Q: What does r2SCAN+U and HSE06 give for Y5Mo2O12 in Pmn2_1 (remark: signs depend on the cell's orientation)?
A: The d15 is 0.2 pC/N, the d24 is 0.2 pC/N, the d31 is 1.2 pC/N, the d32 is -1.5 pC/N and the d33 is 1.2 pC/N.

Task: estimate the DFT-r2SCAN result for Cd5(BO3)3Cl in Cm (remark: signs depend on the cell's orientation).
Answer: d11 3.9 pC/N, d12 8.0 pC/N, d13 -7.8 pC/N, d15 -4.5 pC/N, d24 5.2 pC/N and d26 6.9 pC/N

Task: estimate the r2SCAN+U and HSE06 result for YWO4 in C2 (remark: signs depend on the cell's orientation).
Answer: d34 11.5 pC/N and d36 -3.6 pC/N

Q: What does DFT-r2SCAN give for La3CuGeS7 in P6_3 (remark: signs depend on the cell's orientation)?
A: The d14 is -1.1 pC/N, the d15 is -5.6 pC/N, the d31 is -7.1 pC/N and the d33 is 14.1 pC/N.